## scheelite-type PbWO4 (space group I41/a)
HSE06 results
calculated band gap: 4.59 eV
experimental value: band gap = 3.9 eV (scheelite)

## LiV4OF11 (space group P1)
r2SCAN+U results
calculated band gap: 0.48 eV

## orthorhombic indium vanadate
HSE06 results
calculated band gap: 4.66 eV

## Tl4SF2 (space group Cmcm)
r2SCAN+rVV10 results
calculated band gap: 0.98 eV

## Cr2Pd8Ge (space group Immm)
r2SCAN results
calculated band gap: 0.00 eV

## Ga3Se2S (space group P3m1)
HSE06+D3 results
calculated band gap: 1.99 eV

## Ni5GeS2 (space group I4/mmm)
HSE06 results
calculated band gap: 0.00 eV

## Cs4PdP2Se8 (space group P21/c)
HSE06 results
calculated band gap: 2.32 eV

## NiPtAl2 (space group P4/mmm)
HSE06 results
calculated band gap: 0.00 eV

## Au4Sn (space group C2/m)
HSE06 results
calculated band gap: 0.00 eV

## Y2Co3Ga (space group P63/mmc)
r2SCAN results
calculated band gap: 0.00 eV

## Co3Sn4 (space group R-3m)
PBEsol+DMFT results
calculated band gap: 0.00 eV

## HgScAu2Si2 (space group P-6m2), (0001) biaxial strain, ε_∥ = +4.5%, ε_⊥ = 0
HSE06 results
calculated band gap: 0.00 eV

## LiPF6·3H2O (space group P63mc)
HSE06 results
calculated band gap: 7.98 eV

## ZnHgTe2 (space group P3m1)
HSE06 results
calculated band gap: 0.82 eV

## Fe3B2 (space group P4/mbm)
LDA results
calculated band gap: 0.00 eV